First-principles data

crystal  symmetry  theory  states at the Fermi level [per eV per atom]
hexagonal Ir$_5$Ce  P6/mmm  DFT (r2SCAN)  1.10